{"compound": "NaMnAs", "space_group": "#129", "method": "DFT-HSE06", "clamped-ion dielectric permittivity ε(∞)": 7.68, "real part of the refractive index": 2.77, "n_max − n_min": 0.404, "electronic zero-frequency reflectivity R(0)": 0.221, "electronic polarizability αe [Å³ per formula unit]": 10.1}
{"compound": "Al₁₀Ge₂O₁₉", "space_group": "#36", "method": "DFT-r2SCAN", "clamped-ion dielectric permittivity ε(∞)": 2.81, "ionic dielectric constant": 4.50, "real part of the refractive index": 1.68, "n_max − n_min": 0.005, "electronic zero-frequency reflectivity R(0)": 0.064, "electronic polarizability αe [Å³ per formula unit]": 31.1}